Computed values

Cd2ZnO3 [P4mm]; rev-vdW-DF2; unit cell volume (Z = 2) 155.1 Å³
Sr2BeZrS5 [Cmc21]; r²SCAN; volume of the unit cell 800.3 Å³; number of formula units Z 4
Rb2CaSi4 [P21/m]; r²SCAN; unit cell volume (Z = 2) 419.2 Å³
germanium nitride (Ge3N4) [I-43d]; MACE-MPA-0 (machine-learned potential); unit cell volume 329.9 Å³; number of atoms in the cell 28
CdHgZn2Se4 [P3m1]; RPBE; unit cell volume 228.2 Å³; number of formula units Z 1
Cu2HgSnSe4 [Fmm2]; r²SCAN; conventional cell volume 790.9 Å³; number of atoms in the cell 32
Tl3Cd2SbO6 [C2/m]; r²SCAN; unit-cell volume 376.1 Å³; number of atoms in the cell 24
BaSnS3 [Imma]; MACE-MPA-0 (machine-learned potential); volume of the unit cell (20 atoms) 518.0 Å³; volume per atom 25.90 Å³